a (100)-oriented PN$_{2}$H surface [No. 19] (terminated by H (out of NH), with N, N (out of NH) and P beneath) was studied in r2SCAN, where its surface energy σ equals 1.18 J m⁻².
OsNbSb [No. 216] was studied in GAM, where its lowest zone-center optical phonon frequency (negative if imaginary) equals 184.0 1/cm.
Electrons as charge carriers in Ca$_{2}$Ba$_{2}$P$_{2}$O [No. 139] was studied in r2SCAN + SOC (remark: The undoped crystal's own electrons and holes change the coefficient by 10 μV/K or more up to 10¹⁸ per cm³ at 900 K, and the second set's often at heavier doping and lower temperature too. Those values hang on the gap, and on giving electrons and holes the same relaxation time. r2SCAN usually makes a gap too narrow. HSE06 gives these bands a gap of 1.09 eV), where its Seebeck coefficient S at room temperature and doping concentration 1e+18 cm⁻³ equals -359 μV/K, its Seebeck coefficient S at room temperature and doping concentration 1e+19 cm⁻³ equals -174 μV/K and its Seebeck coefficient S at room temperature and doping concentration 1e+20 cm⁻³ equals -55 μV/K.
Within r2SCAN, Cu$_{2}$Gd$_{2}$O$_{2}$TeS [No. 99] is found to have an atomic volume of 17.2 Å^3/atom.
Within r2SCAN, SrYRu2Si2 [P4mm] is found to have a C$_{abs}$/V of a small sphere in water (400–700 nm) of 18 μm²/μm³ and a C$_{abs}$/V of a small sphere in water (700–1350 nm) of 8.2 μm²/μm³.
Within PBE0, Be$_{4}$HgS$_{5}$ [No. 119] is found to have a calculated E$_{g}$^dir of 3.856 eV.
Within r2SCAN, reidite-type HfSiO$_{4}$ ((110) in-plane biaxial strain of -2.4%) is found to have a lowest zone-center optical phonon frequency (negative if imaginary) of 152.5 1/cm, a one-third of the trace of the high-frequency dielectric tensor of 4.026 and a static refractive index n(0) averaged over directions of 2.006. Experiment gives unstrained HfSiO4 (phase not stated) an electronic permittivity of 3.8.
Be$_{4}$BaLi$_{2}$O$_{6}$ [No. 130] was studied in r2SCAN shifted to the HSE06 gap, where its direct optical absorption onset E$_{onset}$ at 1 μm⁻¹ equals 7.12 eV, its calculated E$_{onset}$ − E$_{g}$ equals 0.22 eV, its direct optical absorption onset E$_{onset}$ at 10 μm⁻¹ equals 8.02 eV, its α$_{dir}$(589 nm) equals 0.00 per μm and its theoretical maximum power conversion efficiency of a 0.5 μm thick solar cell from direct absorption equals 0.0 %.
Cd$_{2}$GeAs$_{4}$ [No. 62] was studied in r2SCAN + SOC (remark: The undoped crystal's own electrons and holes change the coefficient by 10 μV/K or more up to 10¹⁸ per cm³ at 600 K and up to 10¹⁹ at 900 K, and the second set's often at heavier doping and lower temperature too. Those values, of which some even have their sign reversed, hang on the gap, and on giving electrons and holes the same relaxation time. r2SCAN usually makes a gap too narrow. HSE06 gives these bands a gap of 0.66 eV), where its conductivity-to-relaxation-time ratio (undoped, a direction, 300 K) equals 0.00041 ×10¹⁸ per Ω m s, its conductivity-to-relaxation-time ratio (undoped, a direction, 600 K) equals 0.052 ×10¹⁸ per Ω m s, its conductivity-to-relaxation-time ratio (undoped, a direction, 900 K) equals 0.39 ×10¹⁸ per Ω m s, its intrinsic σ/τ along b at room temperature equals 0.00074 ×10¹⁸ per Ω m s, its intrinsic σ/τ along b at 600 K equals 0.092 ×10¹⁸ per Ω m s and its intrinsic σ/τ along b at 900 K equals 0.66 ×10¹⁸ per Ω m s.
Within r2SCAN, BaSrPt4 [F-43m] is found to have a density of states at the Fermi level with spin-orbit coupling of 0.64 per eV per atom.
Ni$_{4}$MoV [No. 59] was studied in HSE06 (remark: doubtful: it includes the strain energy of another functional's geometry), where its formation enthalpy equals -0.04 eV per atom.
Within r2SCAN+rVV10 shifted to the HSE06 gap, SnAgLaTe$_{3}$ [No. 63] is found to have a refractive index in the long-wavelength limit of 3.60, a high-frequency relative permittivity of 12.9, a 589 nm refractive index of 4.93, a long-wavelength birefringence of 0.434, an optical anisotropy Δn (589 nm) of 1.175 and a direct optical absorption onset E$_{onset}$ at 1 μm⁻¹ of 1.73 eV.